DFT results

Task: estimate the r2SCAN+rVV10 result for Mo3TaSe2S6 (Pmm2, #25).
Answer: imaginary dielectric function ε2 (interband only) at 0.5 eV 12, imaginary dielectric function ε2 (interband only) at 0.75 eV 5.0, imaginary dielectric function ε2 (interband only) at 1 eV 1.5, imaginary dielectric function ε2 (interband only) at 1.25 eV 0.73, imaginary dielectric function ε2 (interband only) at 1.5 eV 0.66 and imaginary dielectric function ε2 (interband only) at 2 eV 3.8

Task: estimate the r2SCAN result for Al3PdNb12 (Pmmm, #47).
Answer: imaginary dielectric function ε2 (interband only) at 3 eV 19 and imaginary dielectric function ε2 (interband only) at 5 eV 11